First-principles data

DFT (r2SCAN) gives BaNd2Mo4O16 in C2/c (remark: 4f levels left out) an E_hull of 0.0 meV/atom and a density of 5.29 g/cm³.
r2SCAN+U predicts that Fe2(HPO3)F2 in Pnma has an E_hull of 0.0 meV/atom and a density of 3.76 g/cm³.
DFT (r2SCAN) gives LiMoO2(AsO4) in P21 an E_hull of 19 meV/atom, a cohesion energy of 4.87 eV/atom and a density of 4.01 g/cm³. Experiment gives LiMoO2(AsO4) (Pna21) a density of 4.43 g/cm³ (X-ray density).
r2SCAN+rVV10 predicts that C6H12Cl2CuN4O4 in P21/c has an E_hull of 103 meV/atom, a cohesion energy of 4.42 eV/atom and a density of 1.99 g/cm³.
r2SCAN+U+rVV10 predicts that Tl2TiCl5 in Pmmm has an E_hull of 35 meV/atom, a density of 4.55 g/cm³ and an energy of formation including the spin-orbit interaction of -1.474 eV/atom.
r2SCAN+rVV10 gives BaAg2SiTe2Se2 in C2 an E_hull of 47 meV/atom, a cohesion energy of 3.73 eV/atom, a density of 5.79 g/cm³ and an energy of formation including the spin-orbit interaction of -0.747 eV/atom.
r2SCAN+rVV10 gives Cs2NaAcCl6 in P21/c an E_hull of 41 meV/atom, a cohesion energy of 3.97 eV/atom, a density of 3.60 g/cm³ and an energy of formation including the spin-orbit interaction of -2.530 eV/atom.
r2SCAN+U gives CsMn(HSO4)(SO4)·2H2O in P1 an E_hull of 5 meV/atom and a density of 2.95 g/cm³.
r2SCAN+rVV10 predicts that Fr3O4At in Imm2 has an E_hull of 17 meV/atom, a density of 7.35 g/cm³ and an energy of formation including the spin-orbit interaction of -1.098 eV/atom.
r2SCAN+U predicts that MnVO4 in Cm has an E_hull of 39 meV/atom and a density of 4.45 g/cm³.
r2SCAN+U predicts that Na2U(PO4)2 in P-3 has an E_hull of 9 meV/atom and a density of 4.08 g/cm³.
r2SCAN+rVV10 predicts that C11H11NO4 in P-1 has an E_hull of 146 meV/atom, a cohesion energy of 5.08 eV/atom and a density of 1.61 g/cm³.
r2SCAN+rVV10 gives C11H9N5O6 in P-1 an E_hull of 402 meV/atom, a cohesion energy of 4.94 eV/atom and a density of 1.72 g/cm³.
r2SCAN+U+rVV10 gives Cs2MnICl6 in I4/mmm an E_hull of 82 meV/atom, a density of 3.32 g/cm³ and an energy of formation including the spin-orbit interaction of -1.486 eV/atom.
DFT (r2SCAN) predicts that DyTmCu2O4 in P-3m1 (remark: 4f levels left out) has an E_hull of 28 meV/atom and a density of 7.27 g/cm³.
r2SCAN+U gives PbNi2F6 in P-31m an E_hull of 16 meV/atom, a density of 5.72 g/cm³ and an energy of formation including the spin-orbit interaction of -2.342 eV/atom.
r2SCAN+rVV10 predicts that Cs3CeY2Se6 in C2/m has an E_hull of 3 meV/atom, a cohesion energy of 4.67 eV/atom and a density of 5.00 g/cm³.
r2SCAN+rVV10 predicts that C12HNF10 in C2 has an E_hull of 331 meV/atom, a cohesion energy of 5.29 eV/atom and a density of 2.23 g/cm³.
r2SCAN+U predicts that LiBaCrF6 in P21/c has an E_hull of 3 meV/atom and a density of 4.28 g/cm³.
DFT (r2SCAN) predicts that Li6BeO4 in P63mc has an E_hull of 15 meV/atom, a cohesion energy of 4.39 eV/atom and a density of 2.28 g/cm³.
DFT (r2SCAN) gives Be3(AsO4)2 in C2/c an E_hull of 0.0 meV/atom, a cohesion energy of 5.15 eV/atom and a density of 3.68 g/cm³.
r2SCAN+U gives O'3-NaNiO2 an E_hull of 0.0 meV/atom and a density of 4.80 g/cm³. Measurements on it find a density of 4.72 g/cm³ (monoclinic low-temperature form).
r2SCAN+rVV10 predicts that KPbGeBr5 in C2/c has an E_hull of 66 meV/atom, a cohesion energy of 2.99 eV/atom, a density of 4.21 g/cm³ and an energy of formation including the spin-orbit interaction of -1.021 eV/atom.
r2SCAN+U gives Na2V3O7 in P-3 an E_hull of 13 meV/atom and a density of 3.18 g/cm³.
r2SCAN+rVV10 gives BaGaAs in P3m1 an E_hull of 121 meV/atom, a cohesion energy of 3.66 eV/atom and a density of 5.54 g/cm³.
DFT (r2SCAN) gives Na2ZnCl2F2 in C2/m an E_hull of 25 meV/atom, a cohesion energy of 3.44 eV/atom and a density of 3.06 g/cm³.
r2SCAN+rVV10 predicts that GaI2Cl in P-1 has an E_hull of 9 meV/atom, a cohesion energy of 2.62 eV/atom, a density of 4.02 g/cm³ and an energy of formation including the spin-orbit interaction of -0.800 eV/atom.
DFT (r2SCAN) gives Be2AmSi2O7 in Pmn21 an E_hull of 12 meV/atom, a cohesion energy of 6.29 eV/atom, a density of 5.57 g/cm³ and an energy of formation including the spin-orbit interaction of -3.007 eV/atom.
r2SCAN+rVV10 gives Cs2Mg2Te3 in C2/m an E_hull of 37 meV/atom, a cohesion energy of 3.03 eV/atom, a density of 4.14 g/cm³ and an energy of formation including the spin-orbit interaction of -1.206 eV/atom.
DFT (r2SCAN) predicts that RbCrOsO6 in P312 has an E_hull of 103 meV/atom, a cohesion energy of 4.85 eV/atom, a density of 4.99 g/cm³ and an energy of formation including the spin-orbit interaction of -1.587 eV/atom.
r2SCAN+rVV10 predicts that NaYSn2Br8 in P2/m has an E_hull of 37 meV/atom, a cohesion energy of 3.41 eV/atom, a density of 4.14 g/cm³ and an energy of formation including the spin-orbit interaction of -1.382 eV/atom.
r2SCAN+rVV10 predicts that TlAtCl4 in Fddd has an E_hull of 0.0 meV/atom, a density of 4.73 g/cm³ and an energy of formation including the spin-orbit interaction of -0.775 eV/atom.